Calculated properties

| Formula | Space group | Functional | Remark | Result |
|---|---|---|---|---|
| cubic Ti₆AuSn | Pm-3, No. 200 | r2SCAN | - | energy above hull (E_hull) 10 meV/atom; cohesive energy Ec 4.70 eV atom⁻¹; electronic density of states at the Fermi level N(EF) 0.61 per eV per atom; bare linear specific-heat coefficient γb 11.60 mJ/(mol K²); crystallographic density Dx 7.31 g cm⁻³; ΔEf with SOC -0.374 eV atom⁻¹ |
| orthorhombic Pd₅Al₆ | Immm, No. 71 | r2SCAN | - | energy above hull (E_hull) 43 meV/atom; cohesive energy Ec 4.65 eV atom⁻¹; electronic density of states at the Fermi level N(EF) 0.30 per eV per atom; bare linear specific-heat coefficient γb 7.9 mJ/(mol K²); crystallographic density Dx 7.01 g cm⁻³ |
| tetragonal Sr₂PtCu₃Sb₄ | P-4m2, No. 115 | r2SCAN | - | energy above hull (E_hull) 99 meV/atom; cohesive energy Ec 3.67 eV atom⁻¹; electronic density of states at the Fermi level N(EF) 0.37 per eV per atom; bare linear specific-heat coefficient γb 8.6 mJ/(mol K²); crystallographic density Dx 7.68 g cm⁻³; ΔEf with SOC -0.551 eV atom⁻¹ |
| orthorhombic Nb₃Mn | Cmcm, No. 63 | r2SCAN | - | energy above hull (E_hull) 75 meV/atom; cohesive energy Ec 5.57 eV atom⁻¹; electronic density of states at the Fermi level N(EF) 0.87 per eV per atom; bare linear specific-heat coefficient γb 8.16 mJ/(mol K²); crystallographic density Dx 8.25 g cm⁻³ |
| alpha-Ti₂Se | - | r2SCAN | - | entropy of lattice vibrations at 50 K 3.6 J/(mol K); entropy of lattice vibrations at 100 K 19.8 J/(mol K); entropy of lattice vibrations at 200 K 54.6 J/(mol K); entropy of lattice vibrations at 298 K 80.4 J/(mol K); entropy of lattice vibrations at 600 K 130.2 J/(mol K); entropy of lattice vibrations at 1000 K 168.0 J/(mol K) |
| hexagonal V₄SnGeC₂ | P-6m2, No. 187 | r2SCAN | - | energy above hull (E_hull) 57 meV/atom; cohesive energy Ec 5.59 eV atom⁻¹; electronic density of states at the Fermi level N(EF) 0.59 per eV per atom; bare linear specific-heat coefficient γb 11.20 mJ/(mol K²); crystallographic density Dx 6.91 g cm⁻³; ΔEf with SOC -0.453 eV atom⁻¹ |
| orthorhombic Ru₂PdAl₃ | Cmmm, No. 65 | r2SCAN | - | energy above hull (E_hull) 0.0 meV/atom; cohesive energy Ec 5.46 eV atom⁻¹; electronic density of states at the Fermi level N(EF) 0.19 per eV per atom; bare linear specific-heat coefficient γb 2.76 mJ/(mol K²); crystallographic density Dx 8.02 g cm⁻³ |
| tetragonal Li₂HgGeSe₄ | I-42m, No. 121 | r²SCAN+rVV10 | - | entropy of lattice vibrations at 50 K 52.8 J/(mol K); entropy of lattice vibrations at 100 K 116.8 J/(mol K); entropy of lattice vibrations at 200 K 216.0 J/(mol K); entropy of lattice vibrations at 298 K 285.6 J/(mol K); entropy of lattice vibrations at 600 K 418.4 J/(mol K); entropy of lattice vibrations at 1000 K 518.4 J/(mol K) |
| cubic RhAu₃ | Pm-3m, No. 221 | r2SCAN | - | linear CTE α_avg (300 K) 14.09 ppm/K; Grüneisen parameter at 300 K 2.977; Cp at 300 K 103.60 J/(mol K); entropy S at T = 298.15 K 179.12 J/(mol K) |
| tetragonal MnIr₂Al₃ | P4/mmm, No. 123 | PBEsol+DMFT | - | Sommerfeld coefficient 42.102 mJ/(mol K²) |
| tetragonal WRh₆Sb | P4/mmm, No. 123 | r2SCAN | - | energy above hull (E_hull) 0.0 meV/atom; cohesive energy Ec 5.70 eV atom⁻¹; electronic density of states at the Fermi level N(EF) 0.44 per eV per atom; bare linear specific-heat coefficient γb 8.40 mJ/(mol K²); crystallographic density Dx 13.11 g cm⁻³; ΔEf with SOC -0.294 eV atom⁻¹ |
| orthorhombic KCuO₂ | Cmcm, No. 63 | r2SCAN | - | entropy of lattice vibrations at 50 K 9.6 J/(mol K); entropy of lattice vibrations at 100 K 30.4 J/(mol K); entropy of lattice vibrations at 200 K 67.2 J/(mol K); entropy of lattice vibrations at 298 K 96.4 J/(mol K); entropy of lattice vibrations at 600 K 157.2 J/(mol K); entropy of lattice vibrations at 1000 K 206.0 J/(mol K) |
| rhombohedral SrSc(BO₃)₂ | R-3, No. 148 | r2SCAN | - | energy above hull (E_hull) 101 meV/atom; cohesive energy Ec 6.44 eV atom⁻¹; electronic density of states at the Fermi level N(EF) 0.57 per eV per atom; bare linear specific-heat coefficient γb 13.5 mJ/(mol K²); crystallographic density Dx 3.40 g cm⁻³ |
| amorphous zinc tin oxide (Zn₀.₅₈Sn₀.₄₂O₁.₄₂) | - | r²SCAN+rVV10 | a learned potential made the glass | S_vib(300 K) 2.59 k_B per atom; ZPVE 63.1 meV/atom |
| cubic MgNi₆ZnN₂ | Fm-3m, No. 225 | r2SCAN | - | energy above hull (E_hull) 58 meV/atom; cohesive energy Ec 4.25 eV atom⁻¹; electronic density of states at the Fermi level N(EF) 0.52 per eV per atom; bare linear specific-heat coefficient γb 12.2 mJ/(mol K²); crystallographic density Dx 7.40 g cm⁻³ |
| Pd2CuIn | Fm-3m | r2SCAN | - | energy above hull (E_hull) 22 meV/atom; cohesive energy Ec 4.04 eV atom⁻¹; electronic density of states at the Fermi level N(EF) 0.37 per eV per atom; bare linear specific-heat coefficient γb 3.52 mJ/(mol K²); crystallographic density Dx 10.64 g cm⁻³ |